Simulation summary

Formula; Space group; Functional; Result
CuAu4; I4/mmm; r2SCAN meta-GGA; "ε_2^inter(3 eV) 7.1; ε_2^inter(5 eV) 4.9"
CaGeO4Pb; Pnma, orthorhombic; r2SCAN+rVV10; heat of formation -2.18 eV atom⁻¹
Al6NbNi2W3; R3m, rhombohedral; r2SCAN meta-GGA; V/N 13.9 Å^3/atom
Mo2I; P-3m1; r2SCAN meta-GGA; V/N 19.2 Å^3/atom